Computed values

DFT-r2SCAN gives the (010) surface of Ca2AlGeAs [P21/m] (4.2 Å film) a VBM depth below vacuum of 3.44 eV.
DFT-r2SCAN gives FrClO4 [P42/nmc] a hole effective mass in the ab plane of 10 m0 and a hole effective mass along the c axis of 18 m0.
DFT-r2SCAN predicts that BaWN3 [P2] has an electron band mass of 0.60 m0.
r²SCAN+rVV10 predicts that Fm-3m RbF(100) on I4/mcm AgAuF4(100) has an interface separation energy of 0.521 J/m², a shortest film–substrate distance of 2.38 angstrom and an interface dipole potential of -2.37 eV.
DFT-PBEsol gives EuPdTl2 [Cmcm] an electron-phonon coupling strength in the minority spin channel of 0.43 and a spin-resolved λtr for the minority channel of 0.43.
DFT-HSE06 predicts that K2TiBr4I2 [C2/m] (external pressure of 6 GPa) has a longest I–X distance (X = first-shell neighbor) of 2.693 angstrom and a (V − V0)/V0 of -23.54 %.
DFT-r2SCAN predicts that VRuRh [P63/mmc] has a B0 of 278 GPa.
DFT-HSE06 predicts that Ba2SrCa7Cd2 [I4mm] has an atomic volume of 43.1 Å^3/atom.
TPSSh gives InSH [Pm] (-1% uniaxial strain along [001]) a calculated lowest direct bandgap of 2.562 eV.
r²SCAN+rVV10 predicts that Rb3TlNp2Te6 [C2/m] has a Tl 6s partial density of states at the Fermi level per eV per Tl atom of 0.46, a Tl 6p partial density of states at the Fermi level per eV per Tl atom of 0.012, a Np 6d partial density of states at the Fermi level per eV per Np atom of 0.12, a Np 5f partial density of states at the Fermi level per eV per Np atom of 0.33, a Te 5s partial density of states at the Fermi level per eV per Te atom of 0.005 and a Te 5p partial density of states at the Fermi level per eV per Te atom of 0.26.
HSE06 + spin-orbit coupling predicts that n-type carriers in Ga3PTe3 [Cm] has a thermopower at 300 K for a doping level of 1e+18 cm⁻³ of -267 uV/K, a thermopower at 300 K for a doping level of 1e+19 cm⁻³ of -149 uV/K and a thermopower at 300 K for a doping level of 1e+20 cm⁻³ of -78 uV/K.
r²SCAN+DMFT at 600 K with a fixed double counting, paramagnetic predicts that NbFeCoGa [F-43m] (double counting: fixed, bands: r2scan, kelvin: 600) has a band gap of the paramagnetic state from DMFT of 0.0 eV, a largest dynamically screened local magnetic moment along a single axis in the paramagnetic phase (DMFT) of 0.65 μ_B and a largest instantaneous local magnetic moment along one axis from DMFT of 1.78 μ_B.
DFT-r2SCAN gives Ca3(BO3)As [P63/mmc] (at a temperature of 600 K) a percentage ratio of third-order to harmonic forces under classical thermal sampling of 20, a percent of heat-carrying phonon scattering due to four-phonon processes of 18 and a 100 × κC/(κP + κC) of 23.
optB88-vdW predicts that Zn4O3S [I-42m] (-0.8% strain applied along the [110] axis) has a calculated E_gap of 1.00 eV.
r²SCAN+rVV10 predicts that a neutral O monovacancy (V_{O}) in BaPb3O4 [P-3m1] has a net moment change per monovacancy (ΔM_vac) of 0.00 μ_B.
r²SCAN+rVV10 gives Mo8BS16Br3 [P-3] a D_calc of 4.56 g/cm³, a ΔE vs. competing phases of 4 meV/atom and a cohesive energy per atom of 4.78 eV/atom.
PET-MAD-S 1.6 (machine-learned potential) gives Y2InN [Cmcm] a GH of 61.60 GPa, an E_Hill of 148.8 GPa, a Poisson's ratio (Voigt–Reuss–Hill average) of 0.208, a longitudinal sound velocity vl (polycrystalline) of 5.179 km s⁻¹, a S-wave velocity of the polycrystalline material of 3.145 km s⁻¹ and a Debye temperature (elastic) of 378.4 K.
DFT-r2SCAN gives the Sc7Al3 (121) surface [Immm] a vacuum work function of 3.67 eV.
r²SCAN with HSE06 band edges gives C on N's site in SiN2 [Pa-3] a no-phonon line energy for electron trapping by the defect in charge state 0 of 5.42 eV, a reorganization energy for electron capture by the q = 0 defect of 0.67 eV, an average phonon energy ⟨ħω⟩ for electron trapping at a defect of charge 0 of 100 meV, a HR factor S, lower limit (e⁻ capture, charge state 0) of 6.7 and a PL peak position for radiative electron capture by the 0 charge state of 4.75 eV.
DFT-r2SCAN predicts that MnSi2B12 [Pnma] has a largest site-resolved magnetic moment of 3.94 μ_B, a saturation magnetic polarisation Js of 0.00 T and an energy gain of the FM state over the most stable alternative spin configuration of -50 meV per magnetic atom.
r²SCAN + spin-orbit coupling predicts that n-type carriers in ScSbSe3 [R3m] (remark: The undoped crystal's own electrons and holes change the coefficient by 10 μV/K or more up to 10¹⁸ per cm³ at 900 K, and the second set's often at heavier doping and lower temperature too. Those values hang on the gap, and on giving electrons and holes the same relaxation time. r2SCAN usually makes a gap too narrow. HSE06 gives these bands a gap of 0.98 eV) has a (S²σ/τ)_max at T = 300 K of 10 ×10¹⁰ W/(m K² s), a (S²σ/τ)_max at T = 600 K of 29 ×10¹⁰ W/(m K² s) and a (S²σ/τ)_max at T = 900 K of 46 ×10¹⁰ W/(m K² s).
DFT-r2SCAN predicts that AgMn2S4 [Fd-3m] has a plasma energy ħω_p of 2.21 eV, an RMS Fermi velocity of 3.16 ×10⁵ m/s, a figure of merit ρ0λ of 34.6 ×10⁻¹⁶ Ω m² and a spin polarization P of the electric current of 100 %.
r²SCAN+rVV10 with HSE06 band edges predicts that F on Se's site in HgCd3Se4 [Pmn21] (site 4b at 0.25 0.67 0.63, in the growth that favours it most) has a formation energy with the Fermi level at midgap of 0.74 eV.
r²SCAN+rVV10 predicts that Na2AgSrBr5 [Cmc21] has a calculated smallest direct gap of 3.46 eV.